K2NaNpF6 (space group #14)
functional: r2SCAN meta-GGA
calculated lowest direct bandgap: 1.51 eV
calculated band gap including spin-orbit coupling: 1.16 eV

smirnite (Bi2O2(TeO3))
functional: r2SCAN+rVV10 and r2SCAN
Frohlich constant for electrons: 3.01
conduction-band polaron binding energy: 119 meV
electron polaron mass: 1.6 m_0
Fröhlich coupling constant α for holes: 4.21
polaron binding energy for holes: 171 meV
h⁺ polaron eff. mass: 4.8 m_0

RuPd3Co2Si3 (space group #38)
functional: r2SCAN meta-GGA
atomic volume: 13 Å³/atom

wurtzite-stannite Cu2HgGeS4 (space group Pmn21)
functional: r2SCAN meta-GGA
E(VB) − E(VB−1): 0.00 eV

PbZnSSe (space group #156)
functional: r2SCAN meta-GGA
enthalpy of formation: -0.7 eV per atom

ScHfZr2O (space group #123)
functional: r2SCAN meta-GGA
Vzz(O): -1.71 ×10²¹ V/m²
oxygen electric field gradient (EFG) asymmetry parameter: 0.00
magnitude of the O quadrupole coupling constant: 1.06 MHz
max. NQR freq. (O): 0.318 MHz

SrCuIn (space group P21/m)
functional: r2SCAN meta-GGA
ρλ product along the least favorable axis: 37.0 ×10⁻¹⁶ Ω m²

MgYScPt2 (space group I-4m2), +1.5% biaxial strain in the (001) plane
functional: HSE06 hybrid DFT
atomic volume: 21 Å³/atom